Computed values

Formula; Space group; Theory; Gold 5d density of states at the Fermi energy per eV per gold atom; Gallium 4s density of states at the Fermi energy per eV per gallium atom; Gallium 4p density of states at the Fermi energy per eV per gallium atom
Ga3AuNa; I4mm; r2SCAN; 0.11; 0.074; 0.44